{"compound": "hexagonal Ba3Sr2LaTi6H6O12", "space_group": "P-6m2, #187", "method": "r2SCAN", "density [g/cm^3]": 5.22, "decomposition energy (negative if stable) [meV atom⁻¹]": 50, "energy of cohesion [eV/atom]": 5.46, "D(EF) [per eV per atom]": 0.25}
{"compound": "monoclinic LaScGe2O7", "space_group": "C2, #5", "method": "r2SCAN", "remark": "signs depend on the cell's orientation", "clamped-ion electro-optic coefficient r32 [pm/V]": -0.08, "clamped-ion electro-optic coefficient r43 [pm/V]": -0.07, "clamped-ion electro-optic coefficient r61 [pm/V]": 0.23, "clamped-ion electro-optic coefficient r52 [pm/V]": 0.20, "clamped-ion electro-optic coefficient r12 [pm/V]": 0.22, "clamped-ion electro-optic coefficient r41 [pm/V]": 0.20}
{"compound": "TlInS", "space_group": "Cmcm", "system": "-2.4% biaxial strain in the (001) plane", "method": "PET-OMAD-S (machine-learned potential)", "elastic strain energy [meV atom⁻¹]": 8.284, "mean in-plane stress σ∥ (positive = tensile) [GPa]": -2.220}
{"compound": "monoclinic KScGeS4", "space_group": "P21/m, #11", "method": "r²SCAN+rVV10", "number of electrons in occupied 3p states per K atom": 6.0, "K 3p-band center vs. VBM (occupied states) [eV]": -13.28, "number of electrons in occupied 3d states per Sc atom": 1.5, "number of electrons in occupied 4s states per Ge atom": 1.1, "Ge 4s-band center vs. VBM (occupied states) [eV]": -10.29, "number of electrons in occupied 4p states per Ge atom": 2.2}
{"compound": "trigonal BeZnTe2", "space_group": "P3m1, #156", "method": "PBEsol", "formation energy [eV/atom]": -0.3}
{"compound": "rhombohedral TaV(PO4)3", "space_group": "R3c, #161", "method": "r²SCAN+U", "electric field gradient Vzz at Ta [×10²¹ V/m²]": 7.43, "tantalum electric field gradient (EFG) asymmetry parameter": 0.00, "unsigned quadrupole coupling constant (QCC) of Ta [MHz]": 570, "max. NQR freq. (Ta) [MHz]": 122, "electric field gradient Vzz at V [×10²¹ V/m²]": -11.1, "vanadium electric field gradient (EFG) asymmetry parameter": 0.00}
{"compound": "monoclinic SrP3", "space_group": "C2/m, #12", "system": "self-trapped electron polaron", "method": "r2SCAN", "remark": "no self-trapped carrier was found", "polaron stabilization energy [eV]": 0.00}
{"compound": "Pd3Se2", "space_group": "R3", "system": "P substituting for Se, 1 in 14", "method": "optB88-vdW", "N(E) within ~0.4 eV of EF [states/eV per atom]": 0.422}
{"compound": "tetragonal YAu2Ge2", "space_group": "I4/mmm, #139", "system": "at a pressure of 6 GPa", "method": "PBEsol", "remark": "without LO-TO splitting", "highest optical phonon frequency at Γ [1/cm]": 318}
{"compound": "tetragonal InAsS4", "space_group": "I-4, #82", "method": "DD-r²SCANH", "theoretical minimum vertical band gap [eV]": 3.848}
{"compound": "cubic TaFe2", "space_group": "Fd-3m, #227", "method": "r2SCAN", "mean atomic volume [Å³/atom]": 13}
{"compound": "rhombohedral CdMg3S2Te2", "space_group": "R3m, #160", "method": "PBEsol", "formation energy [eV/atom]": -0.9}
{"compound": "rhombohedral Y2Cu2Se", "space_group": "R-3m, #166", "method": "r2SCAN", "shear modulus of elasticity [GPa]": 25.1, "Young's modulus [GPa]": 68.3, "Poisson's ratio": 0.36, "density [g/cm^3]": 6.04, "B [GPa]": 79.5, "Ranganathan–Ostoja-Starzewski anisotropy index": 0.20}
{"compound": "orthorhombic CaRhIn4", "space_group": "Pmma, #51", "system": "tin atom occupying an indium lattice site (Sn_{In}) (next to 2 Ca, 8 In and 2 Rh), site fraction 1/16", "method": "PBEsol", "N(E) within ~0.4 eV of EF [states/eV per atom]": 0.253}
{"compound": "pyrite-type PbO2", "space_group": "Pa-3", "system": "Ag substituting for Pb, 1 in 8", "method": "r²SCANh", "remark": "doubtful: the moment doesn't fit the electron count, so bands are partly filled on this k-mesh", "theoretical HOMO-LUMO energy gap ΔEHL [eV]": 0.000, "total magnetic moment per cell [Bohr magnetons]": 0.750, "largest on-site spin moment [Bohr magnetons]": 0.307}
{"compound": "CaPd2Ga5", "space_group": "Immm", "method": "r2SCAN", "unscreened Drude ħω_p [eV]": 5.33, "lowest principal unscreened plasma frequency [eV]": 4.71, "lowest plasmon energy ħω_pl [eV]": 13.85, "−ε1/ε2 at 633 nm": 0.54, "fraction of incident sunlight absorbed by an opaque specimen [%]": 32, "visible transmittance T_vis at a film thickness of 10 nm [%]": 20}
{"compound": "monoclinic RhSeF", "space_group": "C2/m, #12", "method": "r²SCAN+rVV10", "elastic constant C46 [GPa]": -5.5}
{"compound": "rhombohedral BiCr3(BO3)4", "space_group": "R32, #155", "method": "r²SCAN+U", "electric field gradient Vzz at Bi [×10²¹ V/m²]": -11.0, "bismuth electric field gradient (EFG) asymmetry parameter": 0.00, "unsigned quadrupole coupling constant (QCC) of Bi [MHz]": 112, "max. NQR freq. (Bi) [MHz]": 18.7, "electric field gradient Vzz at Cr [×10²¹ V/m²]": 0.90, "chromium electric field gradient (EFG) asymmetry parameter": 0.76}
{"compound": "orthorhombic Zr2InN", "space_group": "Cmcm, #63", "method": "r2SCAN", "g(EF) [per eV per atom]": 0.56}
{"compound": "orthorhombic HfTa2W3", "space_group": "Amm2, #38", "method": "PET-MAD-S 1.6 (machine-learned potential)", "lowest zone-center optical phonon frequency (negative if imaginary) [1/cm]": 84.05}
{"compound": "tetragonal Y2RhAl8", "space_group": "P4/mmm, #123", "method": "r2SCAN", "ωp [eV]": 4.69, "√⟨v_F²⟩ [×10⁵ m/s]": 7.34, "ρ0λ product [×10⁻¹⁶ Ω m²]": 17.7, "ωp,min [eV]": 3.25, "plasma frequency along the direction where it is highest [eV]": 5.26, "ρ × λ (best axis) [×10⁻¹⁶ Ω m²]": 14.4}
{"compound": "Mn2Hf3MoN3", "space_group": "P4/nmm", "method": "r2SCAN", "remark": "the magnetic order is undecided", "largest local moment [Bohr magnetons]": 3.63, "saturation magnetisation μ_0M_s [T]": 0.09, "spin polarization ratio at the Fermi energy (absolute value) [%]": 19}
{"compound": "orthorhombic Ti2Ga", "space_group": "Cmcm, #63", "system": "shear strain of +3% between the [001] and [100] directions", "method": "PET-OMat-S (machine-learned potential)", "elastic strain energy [meV atom⁻¹]": 2.954, "shear stress [GPa]": 1.950}
{"compound": "triclinic Li4FeSbTe2O12", "space_group": "P1, #1", "method": "r²SCAN+U shifted to the HSE06 gap", "photon energy at which the direct absorption coefficient reaches 1 μm⁻¹ [eV]": 3.85, "theoretical absorption threshold measured from the band-gap energy [eV]": 0.46, "photon energy at which the direct absorption coefficient reaches 10 μm⁻¹ [eV]": 4.10, "coefficient of direct absorption for 589 nm light [per μm]": 0.00, "theoretical maximum power conversion efficiency of a 0.5 μm thick solar cell from direct absorption [%]": 0.3}